Computed values

r2SCAN+U run on SrAg2MnV2O8 [C2/c] finished: compression modulus = 58 GPa
DFT (r2SCAN) run on Rh2ZrSn [I4/mmm] finished: compression modulus = 188 GPa
r2SCAN+rVV10 run on LiLa16Cu15Sb32 [I-42m] finished: compression modulus = 72 GPa
PET-OMat-S (machine-learned potential) run on VNiGa2 [P4/mmm] finished: compression modulus = 145 GPa
MACE-MPA-0 (machine-learned potential) run on ordered In0.8Ga0.2As0.8P0.2 [Imm2] finished: compression modulus = 56 GPa
DFT (r2SCAN) run on LaMgB3O7 [Cmme] finished: compression modulus = 198 GPa
DFT (r2SCAN) run on ordered Sn1.5Si0.5GeN4 [Cm] finished: compression modulus = 214 GPa
DFT (r2SCAN) run on Ca3GaN3 [P21/c] finished: compression modulus = 91 GPa